Task: estimate the r²SCAN+D3(BJ) result for an isolated sheet of ordered Sn0.5Ge0.5Bi2Se4 [Cm] (1L).
Answer: cleaving energy 0.34 J m-2

Q: What does PET-OMat-S+D3(BJ) (machine-learned potential) give for an isolated sheet of 4H-AgI (4 monolayers)?
A: The cleaving energy is 0.28 J m-2.

Q: What does HSE06+D3 give for an isolated sheet of LiCdI3 [C2/m] (1L)?
A: The cleaving energy is 0.14 J m-2.

Task: estimate the HSE06+D3 result for an isolated sheet of SiP [R-3m] (2 monolayers).
Answer: cleaving energy 0.23 J m-2

Task: estimate the r²SCAN+D3(BJ) result for a sheet of InRhF6 [C2/m] (1 layer).
Answer: cleaving energy 0.29 J m-2

Q: What does r²SCAN+D3(BJ) give for an isolated sheet of ZnB2C8N8 [P-3m1] (1L)?
A: The cleaving energy is 0.39 J m-2.

Q: What does rVV10 give for an isolated sheet of Hf2VSe3Te3 [Cm] (1L)?
A: The cleaving energy is 0.40 J m-2.

Q: What does HSE06+D3 give for an isolated sheet of ZrSe2I2 [C2/m] (3 monolayers)?
A: The cleaving energy is 0.16 J m-2.